Calculations on tetragonal Pb3Se7Zr2 [I4/mmm, #139] with PBE yield a cell volume V (Z = 2) of 699.3 Å³ and a volume per atom of 29.14 Å³.

With PBEsol, we obtain for Sn4SSe2Te [P4mm] a cell volume V of 217.9 Å³ and a number of formula units Z of 1.

With r²SCAN, we obtain for PdPtF6 [R-3] a unit-cell volume (hexagonal axes) of 314.4 Å³, a number of atoms in the cell of 24 and a volume per atom of 13.10 Å³.

With r²SCAN, we obtain for orthorhombic B2FeMn2 [Cmmm, #65] a unit cell volume of 90.63 Å³, a number of atoms in the cell of 10 and a volume per atom of 9.063 Å³.

Calculations on rhombohedral Ge9Si [R3m, #160] with GFN1-xTB (tight binding) yield a unit cell volume (hexagonal axes) of 724.0 Å³ and a number of formula units Z of 3.

With PBEsol, we obtain for monoclinic Mg3SeTe2 [C2/m, #12] a unit cell volume (Z = 4) of 573.3 Å³.

With r²SCAN, we obtain for monoclinic Pt3RhTa [C2/c, #15] a unit cell volume of 305.0 Å³ and a number of atoms in the cell of 20.

With r²SCAN, we obtain for rhombohedral Ca2O5Zn3 [R-3m, #166] a unit cell volume (hexagonal axes, 30 atoms) of 337.5 Å³.

With r2SCAN+rVV10, we obtain for RbTlIn2I6 [R3] a unit cell volume (hexagonal axes) of 1293 Å³ and a number of formula units Z of 3.

Calculations on monoclinic SSeSi [P2_1/c, #14] with r2SCAN+D4 yield a volume of the conventional unit cell of 303.5 Å³, a number of atoms in the cell of 12 and a volume per atom of 25.29 Å³.

Calculations on monoclinic HfSi4Zr3 [Pm, #6] with PBEsol yield a cell volume V of 137.2 Å³ and a number of atoms in the cell of 8.

With r²SCAN, we obtain for Ba4AuSn11O16 [P1] a unit cell volume (32 atoms) of 630.7 Å³ and a volume per atom of 19.71 Å³.

With SevenNet-0 (machine-learned potential), we obtain for cubic S2Sn [Fd-3m, #227] a unit cell volume of 1175 Å³ and a number of formula units Z of 16.

With PBE+U, we obtain for rhombohedral Ni3O6Sb [R3, #146] a conventional cell volume (hexagonal axes) of 318.6 Å³, a number of atoms in the cell of 30 and a volume per atom of 10.62 Å³.

With r²SCAN, we obtain for tetragonal Ag2BGaO4 [I-4, #82] a conventional cell volume of 179.8 Å³ and a number of atoms in the cell of 16.

Calculations on CuZn2AlS4 [I-4] with r²SCAN yield a volume of the unit cell (16 atoms) of 303.0 Å³ and a volume per atom of 18.94 Å³.